Computed values

crystal & space group & theory & energy above the convex hull [meV/atom] & density [g cm⁻³] \\
\hline
CdMnH2Cl8 & C2/m, #12 & r2SCAN+U+rVV10 & 35 & 2.88 \\